{"formula": "InTa7O19", "sg": "P-6c2", "xc": "r²SCAN", "G [GPa]": 46.8, "Young modulus [GPa]": 131, "Poisson's ratio ν": 0.39, "density ρ [g/cm³]": 8.43, "bulk modulus (K) [GPa]": 206, "Ranganathan–Ostoja-Starzewski anisotropy index": 3.7}
{"formula": "Ga3RuLa3Ge2", "sg": "P-62m", "xc": "r²SCAN", "G [GPa]": 40.4, "Young modulus [GPa]": 103, "Poisson's ratio ν": 0.27, "density ρ [g/cm³]": 7.17, "bulk modulus (K) [GPa]": 71.8, "Ranganathan–Ostoja-Starzewski anisotropy index": 1.1}
{"formula": "EuBN2", "sg": "R-3c", "xc": "r²SCAN", "G [GPa]": 58.1, "Young modulus [GPa]": 152, "Poisson's ratio ν": 0.31, "density ρ [g/cm³]": 6.66, "bulk modulus (K) [GPa]": 119, "Ranganathan–Ostoja-Starzewski anisotropy index": 1.4, "experimental value": "density 6.79 g/cm³ (trigonal, X-ray density)"}
{"formula": "RhZrP", "sg": "Pnma", "xc": "r²SCAN", "G [GPa]": 109, "Young modulus [GPa]": 278}
{"formula": "Sr2Au4Zn3Ge", "sg": "P-4m2", "xc": "r²SCAN", "G [GPa]": 18.4, "Young modulus [GPa]": 51.0, "Poisson's ratio ν": 0.39, "density ρ [g/cm³]": 9.62, "bulk modulus (K) [GPa]": 77.1, "Ranganathan–Ostoja-Starzewski anisotropy index": 1.3}
{"formula": "SnGeSe4", "sg": "P-42c", "xc": "r²SCAN+rVV10", "G [GPa]": 11.7, "Young modulus [GPa]": 30.7, "Poisson's ratio ν": 0.31, "density ρ [g/cm³]": 4.93, "bulk modulus (K) [GPa]": 24.8, "Ranganathan–Ostoja-Starzewski anisotropy index": 5.0}
{"formula": "HfSb", "sg": "P63/mmc", "xc": "r²SCAN", "G [GPa]": 48, "Young modulus [GPa]": 126}
{"formula": "KCd4As3", "sg": "R-3m", "xc": "r²SCAN+rVV10", "G [GPa]": 22.2, "Young modulus [GPa]": 56.6, "Poisson's ratio ν": 0.27, "density ρ [g/cm³]": 5.73, "bulk modulus (K) [GPa]": 39.5, "Ranganathan–Ostoja-Starzewski anisotropy index": 0.39}